Computed values

Formula; Functional; Remark; High-frequency dielectric constant; Static relative permittivity
Zr0.77Nb0.23O2.115 glass; r²SCAN+rVV10; a learned potential made the glass; 4.76; 23.5
Si0.94Ca0.06OxNy glass (N/(N+O) = 0.52); r²SCAN+rVV10; a learned potential made the glass; 3.24; 6.99
amorphous Hf42Al22La19Zr17 oxide; r²SCAN+rVV10; a learned potential made the glass; 4.14; 20.1
Al0.46Lu0.38Hf0.16O1.58 glass; r²SCAN+rVV10; a learned potential made the glass; 3.48; 13.0
Zr0.54Hf0.38Lu0.08O1.96 glass; r²SCAN+rVV10; a learned potential made the glass; 4.59; 24.2
La0.49Al0.23Zr0.16Sc0.12O1.58 glass; r²SCAN+rVV10; a learned potential made the glass; 4.08; 22.5
La0.74Ti0.26O1.63 glass; r²SCAN+rVV10; a learned potential made the glass; 4.40; 25.6
Ge9Sb29Te62 glass; r²SCAN+rVV10; a learned potential made the glass; 18.4; 42.5